Calculated properties

La2PdAg3 (space group Pmm2) was studied in r²SCAN, where its Fermi-level density of states equals 0.78 per eV per atom.
CsCl-type TbMg was studied in r²SCAN, where its Fermi-level density of states equals 1.31 per eV per atom.
MgIn3Bi2 (space group I41/amd) was studied in r²SCAN+rVV10, where its Fermi-level density of states equals 0.41 per eV per atom.
Sr2CaBiO6 (space group R-3) was studied in r²SCAN, where its Fermi-level density of states equals 0.65 per eV per atom.
CaPdAuGa2 (space group P4/nmm) was studied in r²SCAN, where its Fermi-level density of states equals 0.39 per eV per atom.
Ta2MoIr (space group Fm-3m) was studied in r²SCAN, where its Fermi-level density of states equals 0.69 per eV per atom.
MgGaN (space group P4/nmm) was studied in r²SCAN, where its Fermi-level density of states equals 0.086 per eV per atom.
Within r²SCAN, La2MgCSb (space group P4/mmm) is found to have a Fermi-level density of states of 0.38 per eV per atom.
Pd5GeSb (space group P4/mmm) was studied in r²SCAN, where its Fermi-level density of states equals 0.38 per eV per atom.
La8IrAg2 (space group C2/m) was studied in r²SCAN, where its Fermi-level density of states equals 1.04 per eV per atom.
MnPd5Sn3 (space group P63/mcm) was studied in r²SCAN, where its Fermi-level density of states equals 0.28 per eV per atom.
Zr2RhAu (space group Amm2) was studied in r²SCAN, where its Fermi-level density of states equals 0.66 per eV per atom.
AgTi3S6 (space group R-3) was studied in r²SCAN, where its Fermi-level density of states equals 0.42 per eV per atom.
Mg5InGa (space group C2/c) was studied in r²SCAN, where its Fermi-level density of states equals 0.33 per eV per atom.
Within r²SCAN+U, Ba3TiTa2O9 (space group P-1) is found to have a Fermi-level density of states of 0.035 per eV per atom.
La2YNi4Ga2 (space group C2/m) was studied in r²SCAN, where its Fermi-level density of states equals 0.61 per eV per atom.
Co14IrPt (space group P4/mmm) was studied in r²SCAN, where its Fermi-level density of states equals 0.75 per eV per atom.
L12 AgAu3 (space group Pm-3m) was studied in r²SCAN, where its Fermi-level density of states equals 0.27 per eV per atom.
C14 Laves phase DyRe2 was studied in r²SCAN, where its Fermi-level density of states equals 0.72 per eV per atom.
VFe3Al2 (space group Cmmm) was studied in r²SCAN, where its Fermi-level density of states equals 0.62 per eV per atom.
CaLaZn4 (space group Immm) was studied in r²SCAN, where its Fermi-level density of states equals 0.71 per eV per atom.
V2W3Cr4 (space group P-3m1) was studied in r²SCAN, where its Fermi-level density of states equals 0.48 per eV per atom.
Within r²SCAN, Zr4Fe3Ru (space group P4/mmm) is found to have a Fermi-level density of states of 0.31 per eV per atom.
Within r²SCAN, Fe2CoZn (space group P4/mmm) is found to have a Fermi-level density of states of 0.42 per eV per atom.
Within r²SCAN+rVV10, Ba2GaBi3 (space group Pmm2) is found to have a Fermi-level density of states of 0.48 per eV per atom.
Sc2Hf2Rh3 (space group R-3m) was studied in r²SCAN, where its Fermi-level density of states equals 0.38 per eV per atom.
Sc2Mg2CuAuZn2 (space group P-4m2) was studied in r²SCAN, where its Fermi-level density of states equals 0.49 per eV per atom.
Co3Al (space group Cmcm) was studied in r²SCAN, where its Fermi-level density of states equals 0.68 per eV per atom.
Within r²SCAN, Ca2Mg3Pt2 (space group C2/m) is found to have a Fermi-level density of states of 0.47 per eV per atom.
NiCu4Au3 (space group I4/mmm) was studied in r²SCAN, where its Fermi-level density of states equals 0.30 per eV per atom.
AgAu3Zn (space group P-1) was studied in r²SCAN, where its Fermi-level density of states equals 0.26 per eV per atom.
Ni3PtGa4 (space group R3) was studied in r²SCAN, where its Fermi-level density of states equals 0.29 per eV per atom.